DFT results

With PBEsol, we obtain for LiScTaCoCu2Al3 (space group Pm) (-0.8% biaxial strain in the (001) plane) an average DOS within approximately ±0.2 eV of the Fermi level of 0.707 states/eV per atom, an energy relative to the unstrained structure of 0.884 meV/atom and an average in-plane stress (tensile positive) of -1.237 GPa.

With PBEsol, we obtain for a (11-20) slab of CoAg3Al3 (space group R3m) (4.3 Å film) (remark: doubtful: the cells may differ in a second way, such as a distortion that only some of them made, so their differences needn't come from the stated change) an average DOS within approximately ±0.2 eV of the Fermi level of 0.600 states/eV per atom and a DOS spin polarization near EF of -15.48 %.

Calculations on TaAu (space group Cmcm) with PBEsol yield an average DOS within approximately ±0.2 eV of the Fermi level of 0.712 states/eV per atom, a mean magnitude of the group velocity on the Fermi surface of 4.515 10⁵ m/s, a G_VRH of 58.95 GPa, a Hill Young's modulus EH of 161.9 GPa, a Poisson's ratio νH in the Hill approximation of 0.373 and a speed of sound (longitudinal, polycrystalline) of 3.982 km s⁻¹.

With r2SCAN, we obtain for TiSTe (space group P-6m2) (at 3 GPa) an average DOS within approximately ±0.2 eV of the Fermi level of 0.667 states/eV per atom, a DOS spin polarization near EF of 29.50 % and a largest single-site spin moment (m_max) of 0.166 μB.